First-principles data

[r2SCAN] Ba6ZnRu2O12 (C2/m, No. 12): rms displacement along one axis at 0 K (Ba) = 0.036 Å, rms displacement along one axis at 0 K (Zn) = 0.043 Å, rms displacement along one axis at 0 K (Ru) = 0.030 Å, rms displacement along one axis at 0 K (O) = 0.060 Å